Formula, Space group, Functional, Spontaneous polarization P_s [μC/cm²], Upper limit of the energy barrier to polarisation reversal [meV per atom], Potential-well depth of the polar phase (upper limit) [meV per atom], Upper bound on the theoretical polarization switching field [MV/cm], E_nonpolar − E_polar [meV per atom]
BaSrMgAsP, Cmc21, r2SCAN+rVV10, 14.4, 67.0, 67.0, 42.5, 67.0
Fe4Cu2CaBa4F28, C2, r2SCAN+U, 4.7, 9.1, 2.0, 92.9, 2.0